DFT results

## ordered HgSe₀.₅Te₀.₅ [P4̄m2, No. 115], (100) slab, 11.2-Å-thick slab
r²SCAN results
surface electron affinity: 4.69 eV

## BiRhO3 [Pnma], (010) surface, ending in half a plane of BiO over O, from the bulk band edges
HSE results
surface electron affinity: 3.11 eV

## BaTi₆O₁₃ [P1̄, No. 2], (111) slab, O-terminated, with 2 O and Ti beneath, from the bulk band edges
HSE results
surface electron affinity: 3.53 eV

## Ag₂Mg₂SeO₆ [C2/m, No. 12], (131̄) slab, O-terminated, with 2 O beneath, from the bulk band edges
r²SCAN results
surface electron affinity: 4.49 eV

## double perovskite La₂CoFeO₆ [R3̄, No. 148], (101̄1) slab, terminated by half a plane of Co, with O beneath, from the bulk band edges
r2SCAN+U results
surface electron affinity: 2.50 eV

## InGa₃N₃As [Cm, No. 8], (010) slab, 8.7-Å-thick slab
HISS results
surface electron affinity: 4.07 eV

## Sn₂GeSe₆, nanosheet
r²SCAN results
electron affinity: 5.48 eV

## Y₂O₂(CN₂) [P3̄m1, No. 164], (101̄0) slab, terminated by half a plane of CN₂, with YO beneath, from the bulk band edges
HSE results
surface electron affinity: 1.33 eV

## SrMg₂O₃ [Immm, No. 71], (010) slab, SrMg₂O₃-terminated, with SrMg₂O₃ beneath, from the bulk band edges
HSE results
surface electron affinity: 0.66 eV

## KYb(BH₄)₄ [C2/c, No. 15], (110) slab, terminated by half a plane of K, with 4 H beneath, from the bulk band edges
HSE results
surface electron affinity: 3.88 eV

## SbOF3 [P-1], (001) surface, ending in F over F, from the bulk band edges
HSE results
surface electron affinity: 6.33 eV

## Cu2ScO4 [I41/a], (101) surface, ending in O over O and 3 Cu, from the bulk band edges
HSE results
surface electron affinity: 6.40 eV

## FeC₆H₂O₄N₂·2H₂O [P1̄, No. 2], (110) slab, terminated by 2 H, with O and FeC₆H₂O₄N₂ beneath, from the bulk band edges
r2SCAN+rVV10 results
surface electron affinity: 3.46 eV

## LiBS₂O₈ [Pc, No. 7], (010) slab, terminated by half a plane of O, with O, O, LiO, S, S, B, O, O, O, O, O, O, O, O, B, S, S, LiO, O, O, 2 O and O beneath, from the bulk band edges
HSE results
surface electron affinity: 2.03 eV

## pyrite-type SiN₂, (110) slab, 4.7-Å-thick slab
HSE results
surface electron affinity: 4.73 eV

## MgMoF₆ [C2/m, No. 12], nanosheet, 2-layer stack
HSE06+D3 results
surface electron affinity: 5.48 eV

## Cu2Ga2TeSe3 [C2], (11-1) surface, ending in CuGaTeSe over Cu, from the bulk band edges
r²SCAN results
surface electron affinity: 4.34 eV

## HgZn₂S₃ [Fdd2, No. 43], (010) slab, 17.6-Å-thick slab
r²SCAN results
surface electron affinity: 4.39 eV

## Cu₂CdSiSSe₃ [Cm, No. 8], (010) slab, 8.0-Å-thick slab
HSE results
surface electron affinity: 3.98 eV

## half-Heusler TiPtGe [F-43m], (111) surface, ending in Ti over Pt, from the bulk band edges
r²SCAN results
surface electron affinity: 2.77 eV

## ZnNiP₄O₁₂ [C2/c, No. 15], (100) slab, O-terminated, with PO beneath, from the bulk band edges
r2SCAN+U results
surface electron affinity: 4.16 eV

## C8H12MnN10O2 [Cc], (010) surface, ending in H over H, 2 H, C2N (out of C2ON3), N, H, C, CN, H, ON2 (out of C2ON3) and H, from the bulk band edges
r2SCAN+rVV10 results
surface electron affinity: 1.77 eV

## ordered In₀.₅Al₀.₅P₀.₂₅Sb₀.₇₅ [Cm, No. 8], (010) slab, 10.9-Å-thick slab
GGA-PBEsol results
surface electron affinity: 4.25 eV

## Cu₃Cr₄(PO₄)₆ [P1̄, No. 2], (010) slab, O-terminated, with CrO₂ beneath, from the bulk band edges
HSE results
surface electron affinity: 4.69 eV